Simulation summary

GaAl₇As₈ (gallium aluminum arsenide) (P3m1) | PET-OMAD-S (machine-learned potential) | conventional cell volume 366.0 Å³ | number of atoms in the cell 16
ZnO (P63mc) | PET-MAD-S 1.6+D3(BJ) (machine-learned potential) | unit cell volume (16 atoms) 186.8 Å³ | volume per atom 11.67 Å³
MgZnSnO₄ (magnesium zinc tin oxide) (Imma) | r2SCAN | cell volume (Z = 4) 326.5 Å³
intermetallic MnFe (Pm3̄m) | LDA | unit-cell volume (Z = 1) 20.60 Å³
NaLiHgSe₂ (sodium lithium mercury selenide) (C2/m) | r2SCAN+rVV10 | cell volume 485.2 Å³ | number of atoms in the cell 20
Hf₃SiO₈ (Immm) | TM | unit cell volume 270.1 Å³ | number of formula units Z 2
NaCaYF₆ (sodium calcium yttrium fluoride) (P3) | r2SCAN | volume of the unit cell 109.0 Å³ | number of atoms in the cell 9
PbAl₂S₄ (lead aluminum sulfide) (I422) | vdW-DF2 | volume of the unit cell 355.5 Å³ | number of atoms in the cell 14
LiMnCl₃ (lithium manganese chloride) (R3̄) | r2SCAN+U | unit cell volume (hexagonal axes, Z = 6) 621.3 Å³ | volume per atom 20.71 Å³
CsGeBrI2 (P4/mmm) | PBEsol | volume of the unit cell (5 atoms) 189.1 Å³
intermetallic NbVCu₄ (C2/m) | PET-OMat-S (machine-learned potential) | unit cell volume (Z = 2) 158.1 Å³ | volume per atom 13.18 Å³
ScMn₂P₂ (scandium manganese phosphide) (I4/mmm) | r2SCAN (remark: doubtful: it relaxed to a cell whose proportions differ from the given one's by over 8%) | volume of the conventional unit cell 136.0 Å³ | number of formula units Z 2 | volume per atom 13.60 Å³